Simulation summary

| Compound | Space group | System | Method | Debye characteristic temperature from elastic data [K] |
|---|---|---|---|---|
| orthorhombic ZrV3Co2 | Fmm2 | - | MACE-MPA-0 (machine-learned potential) | 271.0 |
| monoclinic Al3BAs4 | Cm | - | SevenNet-l3i5+D3(BJ) (machine-learned potential) | 352.5 |
| triclinic Co2NiPdSi4 | P1 | periodic 1/1 multilayer | PET-OMat-S (machine-learned potential) | 449.3 |
| tetragonal Gd2VAsO8 | I-4m2 | periodic 1/1 multilayer | PET-OMat-S (machine-learned potential) | 402.2 |
| hexagonal YIr3AlB | P63/mmc | - | BEEF-vdW | 365.2 |
| LuSb2O4Cl | P4/mmm | - | PBEsol | 351.6 |
| triclinic CsGaGeBrCl5 | P1 | - | PBEsol | 135.4 |
| rhombohedral La2IrTe | R-3m | - | PBEsol | 205.4 |
| trigonal SrHfAs2O8 | P-3m1 | - | PBEsol | 364.7 |
| orthorhombic Ca2RuIrGaSi | Pmm2 | - | HSE06 | 331.2 |
| AlAsO4 | Cmmm | - | PET-OMat-S+D3(BJ) (machine-learned potential) | 839.3 |
| monoclinic Nb2VAl3 | C2/m | - | PET-OMat-S (machine-learned potential) | 388.1 |
| tetragonal Cu4Rh2TiAl5 | I4/mmm | - | MACE-MPA-0 (machine-learned potential) | 439.0 |
| BeMg3S3Se | R3m | - | PBEsol | 318.6 |
| rhombohedral RbBaSrO6Cl | R3m | - | PBEsol | 333.2 |
| Pd4MgAl3 | Im-3m | - | r2SCAN | 352.4 |